SrAuSn2Si in I4mm by HSE => unit cell volume 245.9 Å³, number of atoms in the cell 10
zinc-blende InP in F-43m by Vashishta (force field) => unit cell volume 202.1 Å³, number of atoms in the cell 8
ZrCl4 in P2/c by PBE+D3(BJ) => unit cell volume 275.6 Å³, number of atoms in the cell 10
ScBrI2 in C2/m by HSE06+D3 => unit cell volume 583.8 Å³, number of formula units Z 4, volume per atom 36.49 Å³
B1 CdS by LAK => unit cell volume 171.5 Å³, number of formula units Z 4
CaZn2P2 in P-3m1 by HSE => unit cell volume 96.50 Å³, number of atoms in the cell 5
HfAlC in P3 by r²SCAN => unit cell volume 992.2 Å³, number of atoms in the cell 72
GeBi2Se2Te2 in Imm2 by PET-OMat-S (machine-learned potential) => unit cell volume (14 atoms) 454.5 Å³
NaScAsPO7 in P1 by MACE-MPA-0 (machine-learned potential) => unit cell volume (11 atoms) 141.7 Å³
AgInSe2 in R3m by MACE-MPA-0 (machine-learned potential) => unit cell volume (hexagonal axes, 12 atoms) 350.2 Å³
ZrWC2 in P-6m2 by r²SCAN => unit cell volume 45.58 Å³, number of formula units Z 1
baddeleyite-type HfO2 by PET-OMAD-S (machine-learned potential) => unit cell volume 135.9 Å³, number of formula units Z 4